{"formula": "tetragonal FeAl₃N₄", "sg": "P4̄2m", "xc": "DFT-r2SCAN", "energy gain ΔE of the lowest spin order identified, collinear or noncollinear, vs. the candidate's own order [meV per magnetic atom]": 48.8, "stabilisation energy of non-collinear magnetic order at fixed crystal structure [meV per magnetic atom]": 65.7, "relative spin angle θ for the closest neighbors that are not collinear [deg]": 115, "energy lowering from the most stable collinear to a non-collinear spin structure [meV per magnetic atom]": 47.5, "noncoplanar stabilization energy relative to the most stable coplanar or collinear spin configuration [meV per magnetic atom]": 0.0, "μ₀M (noncollinearity allowed) [T]": 0.03}
{"formula": "rhombohedral TlOsO₃", "sg": "R3̄", "xc": "r2SCAN+rVV10", "energy gain ΔE of the lowest spin order identified, collinear or noncollinear, vs. the candidate's own order [meV per magnetic atom]": 0.0, "stabilisation energy of non-collinear magnetic order at fixed crystal structure [meV per magnetic atom]": 0.0, "energy lowering from the most stable collinear to a non-collinear spin structure [meV per magnetic atom]": 0.0, "noncoplanar stabilization energy relative to the most stable coplanar or collinear spin configuration [meV per magnetic atom]": 0.0, "energy of the FM state above the lowest magnetic order (collinear or noncollinear) [meV per magnetic atom]": 280, "μ₀M (noncollinearity allowed) [T]": 0.00}